## LiLaTe2 in #62
DFT (PBE) results
conventional cell volume (16 atoms): 557.8 Å³

## Ca2ZnGa3 in #8
DFT (r2SCAN) results
unit cell volume: 248.9 Å³
number of formula units Z: 2